Calculated properties

[r²SCAN] ZnBa2Se3 [Pnma]: binding energy of the lowest excitonic state corrected for screening by lattice polarisation = 0.0422 eV, radius of the lowest excitonic state with phonon screening = 15.0 angstrom, relative lowering of the ground-state exciton binding energy by lattice polarization = 57 %, energy below which phonons contribute 90% of the ionic screening = 27 meV, ratio Eb/ħω_ph for the direct exciton and the highest-frequency polar phonons = 1.56